DFT results

1. Ag3PdHf2 [P4mm, No. 99]: DFT (r2SCAN) density of states at the Fermi level with spin-orbit coupling 0.27 per eV per atom
2. Mg2ZnSe2S [Cmc21]: r2SCAN + SOC SOC-induced split-off energy of the valence band 0.28 eV, valence-band spin-splitting energy 3 meV, α (VB spin splitting) 0.13 eV Å, conduction-band spin splitting 0.00 meV
3. PuPt2Si2 [P4/nmm]: hybrid DFT (HSE06) (remark: not the ground state) total magnetic moment per atom 1.08 μ_B/atom
4. MnCl6F2 [C2/m, No. 12]: r2SCAN+rVV10 intraband plasma frequency 1.90 eV, rms electron group velocity at E_F 2.68 ×10⁵ m/s, product of electrical resistivity ρ and carrier mean free path λ 42.5 ×10⁻¹⁶ Ω m², plasma frequency along the direction where it is lowest 0.20 eV, largest principal plasma frequency 3.20 eV, ρ_0λ along the best axis 15.5 ×10⁻¹⁶ Ω m²
5. CaFe2CmO6 [P-1, No. 2]: r2SCAN+U shifted to the HSE06 gap long-wavelength refractive index 3.27, optical dielectric constant 10.7, optical constant n at 589 nm 1.70, long-wavelength refractive-index anisotropy 1.095, birefringence (λ = 589 nm) 1.049, direct absorption onset at α = 1 μm⁻¹ 1.02 eV
6. Zn2MgS3 [Imm2, No. 44], Al_Zn: hybrid DFT (HSE06) (0/+) charge transition level above the VBM 3.64 eV, donor ionization energy (0/+) 0.05 eV
7. Sr2Ag17 [R-3m]: DFT (r2SCAN) 400–700 nm absorption cross section per volume of a sphere in water in the small-particle limit 52 μm²/μm³, 700–1350 nm absorption cross section per volume of a sphere in water in the small-particle limit 1.6 μm²/μm³
8. TiCuF6 [C2/c, No. 15]: DFT (r2SCAN) E_form -2.96 eV per atom
9. rhombohedral MgAl2Se4(0001)/hexagonal InGaO3(0001) stack: r2SCAN+rVV10 work of separation per unit area 0.24 J m⁻², minimum interfacial distance 3.19 Å, interface dipole Δ -0.23 eV
10. (NH4)2SrFe(CN)6 [P21/c, No. 14]: r2SCAN+rVV10 and r2SCAN hole–LO-phonon Fröhlich coupling α_h 12.1, mean polar LO phonon energy 37 meV
11. PdYAs [P-6m2, No. 187]: SCAN density of electronic states g(E) within roughly 0.2 eV on either side of the Fermi level 0.353 states/eV per atom, mean Fermi velocity ⟨v_F⟩ 5.005 10⁵ m/s
12. In7Te10 [R32, No. 155], Cd_In: r2SCAN+rVV10, against HSE06's band edges defect donor level below the conduction band edge 1.18 eV, acceptor charge transition level referenced to the VBM 0.54 eV, deepest defect level measured from the nearest band edge 0.54 eV